Computed values

- AgTaSe₃ (#63): r2SCAN energy above the ground-state hull 40 meV atom⁻¹, E_coh 4.29 eV atom⁻¹, N(EF) 0.03 per eV per atom, bare Sommerfeld coefficient 0.35 mJ/(mol K²), density 8.16 g/cm3, E_form (SOC) -0.604 eV atom⁻¹
- BaPtAl4Ge2 (R-3m): r2SCAN energy above the ground-state hull 1 meV atom⁻¹, E_coh 4.40 eV atom⁻¹, N(EF) 0.35 per eV per atom, bare Sommerfeld coefficient 6.64 mJ/(mol K²), density 5.58 g/cm3, E_form (SOC) -0.670 eV atom⁻¹
- Rb₂Cu₃FeF₁₂ (#12): r2SCAN+U energy above the ground-state hull 3 meV atom⁻¹, N(EF) 0.07 per eV per atom, bare Sommerfeld coefficient 3.1 mJ/(mol K²), density 4.01 g/cm3
- TiPtPd₂ (#123): PBEsol lowest ω_opt(Γ) (< 0 if imaginary) 123.7 cm-1, αV/3 (300 K) 9.373 10⁻⁶/K, Grüneisen parameter at 300 K 2.355, Cp (300 K) 97.52 J/(mol K), entropy S at T = 298.15 K 135.92 J/(mol K)
- Ba₅Nd₈Mn₄O₂₁ (#87): r2SCAN+U isochoric molar heat capacity at 50 K 198 J/(mol K), isochoric molar heat capacity at 100 K 433 J/(mol K), isochoric molar heat capacity at 200 K 707 J/(mol K), isochoric molar heat capacity at 298 K 817 J/(mol K), isochoric molar heat capacity at 600 K 912 J/(mol K), isochoric molar heat capacity at 1000 K 935 J/(mol K)
- Y4RuCd (F-43m): r2SCAN isochoric molar heat capacity at 50 K 73.8 J/(mol K), isochoric molar heat capacity at 100 K 121.2 J/(mol K), isochoric molar heat capacity at 200 K 141.6 J/(mol K), isochoric molar heat capacity at 298 K 145.8 J/(mol K), isochoric molar heat capacity at 600 K 148.8 J/(mol K), isochoric molar heat capacity at 1000 K 149.4 J/(mol K)
- CuAl with Pt on 4 of 10 Cu sites and Bi on 5 of 10 Al sites: r2SCAN (remark: it fails the test of stability) relative volume change upon formation from the pure elements -5.07 %, energy of formation ΔEf -0.248 eV/atom, E_hull (compound itself excluded from the hull) 0.25 eV/atom
- V2AlO6 (C2/m): PBEsol+DMFT γ 36.387 mJ/(mol K²)
- SrNiAlGe₂ (#107): PBEsol+DMFT γ 3.835 mJ/(mol K²)
- HfWGa (#59): r2SCAN energy above the ground-state hull 80 meV atom⁻¹, E_coh 6.05 eV atom⁻¹, N(EF) 0.38 per eV per atom, bare Sommerfeld coefficient 2.67 mJ/(mol K²), density 13.72 g/cm3, E_form (SOC) -0.320 eV atom⁻¹
- Au₆Zn₂Ge (#12): r2SCAN energy above the ground-state hull 90 meV atom⁻¹, E_coh 3.08 eV atom⁻¹, N(EF) 0.27 per eV per atom, bare Sommerfeld coefficient 5.76 mJ/(mol K²), density 14.94 g/cm3, E_form (SOC) -0.046 eV atom⁻¹
- RuCu5Al4 (P3m1): PBEsol+DMFT γ 14.42 mJ/(mol K²)